Calculated properties

thoreaulite (SnTa2O6) by the RPA on formation and cohesion (on r²SCAN's orbitals) (remark: from white Sn) -> random-phase-approximation (RPA) formation energy -2.69 eV per atom